Simulation summary

Within DFT (r2SCAN), Ba₃CrO₆ (space group Cmc2₁) is found to have an average longitudinal optical (LO) phonon energy of 35 meV. delafossite LuAgO₂ (space group R3̄m) was studied in DFT (r2SCAN), where its average longitudinal optical (LO) phonon energy equals 58 meV. VIrSn (space group F4̄3m) was studied in DFT (r2SCAN), where its average longitudinal optical (LO) phonon energy equals 31 meV. Within r2SCAN+rVV10 and r2SCAN, BaYAgS3 (space group P21/m) is found to have an average longitudinal optical (LO) phonon energy of 33 meV. PtSnO₄ (space group I4₁md) was studied in DFT (r2SCAN), where its average longitudinal optical (LO) phonon energy equals 52 meV. Pb₅ZrTi₄O₁₅ (space group Cmm2) was studied in DFT (r2SCAN), where its average longitudinal optical (LO) phonon energy equals 60 meV. CuGa₅S₈ (space group P4̄2m) was studied in DFT (r2SCAN), where its average longitudinal optical (LO) phonon energy equals 36 meV. Within DFT (r2SCAN), YScW₂N₆ (space group C2/c) is found to have an average longitudinal optical (LO) phonon energy of 72 meV. Within DFT (r2SCAN), ZnAs2 (space group I4122) is found to have an average longitudinal optical (LO) phonon energy of 19 meV. CsH₃PO₃F (space group P2₁/c) was studied in r2SCAN+rVV10 and r2SCAN, where its average longitudinal optical (LO) phonon energy equals 47 meV. Within DFT (r2SCAN), BeS (space group R3m) is found to have an average longitudinal optical (LO) phonon energy of 83 meV. Within r2SCAN+rVV10 and r2SCAN, BaAg₂SnSe₂S₂ (space group C2) is found to have an average longitudinal optical (LO) phonon energy of 19 meV.